Computed values

1. MgFeF4 [Cmmm]: DFT-PBEsol unit cell volume (Z = 2) 137.5 Å³
2. Ac$_{2}$Cu intermetallic [No. 139]: DFT-PBE unit cell volume (6 atoms) 201.9 Å³